Calculated properties

With r²SCAN, we obtain for AlNiGe2 [P-3m1] a volume of 17 Å³ per atom. Calculations on N on Se's site in CuGa3As2Se2 [P-4m2] with r2SCAN with HSE06 band edges yield a transition level above valence band (0/-1) of 0.14 eV and a transition level below conduction band (0/-1) of 0.83 eV. Calculations on Cu4Sc2Y2O4TeSe3 [I4mm] with HSE yield a calculated band gap of 1.9 eV. Calculations on Ca4Ga2N [I41/amd] with r²SCAN yield a calculated band gap of 0.0 eV. With r2SCAN+rVV10, we obtain for a BaF2(111) [Fm-3m]/HfS2(0001) [P-3m1] stack a work of separation of 0.232 J/m², a shortest distance across of 3.01 Å and an interface dipole of 0.203 eV. With r2SCAN+U, we obtain for GaCrTaO6 [P42nm] an effective density of valence states at 300 K of 8.1e+19 per cm³, a distance to the next valence band of its spin of 0.00 eV and a distance to the valence top of the other spin of 0.25 eV. With r²SCAN, we obtain for the (10-11) surface of In2BP3O12 [P63/m] (ending in half a plane of O over P) an outer atoms move out from slab middle (O) of -0.04 Å. With r²SCAN, we obtain for Li2Cu2US4 [C2/m] a nearest neighbours (Cu–S) of 2.29 Å, a nearest neighbours (Li–S) of 2.57 Å and a nearest neighbours (U–S) of 2.70 Å. Calculations on Hg4Se3Te [P3m1] (constrained to the Cd4Se3Te lattice) with revPBE0 (remark: doubtful: the run may have ended in a false, metastable or unconverged electronic or spin state) yield a calculated band gap of 0.6 eV. With MN15-L, we obtain for Pb4SSe2Te [R3m] a hole mass (harmonic mean over directions) of 0.695 m_e. Calculations on Cr3RbS5 [C2/m] with r²SCAN yield a volume of 20 Å³ per atom. With r2SCAN + spin-orbit coupling, we obtain for orthorhombic diantimony triselenide a valence spin splitting of 0.00 meV, a valence spin splitting coefficient α of 0.00 eV Å, a conduction spin splitting of 0.00 meV and a conduction spin splitting coefficient α of 0.00 eV Å.